compound & symmetry & theory & atomic volume [Å3/atom] \\
\hline
rhombohedral NaUN₂ & R-3m & DFT-PBE & 15.3 \\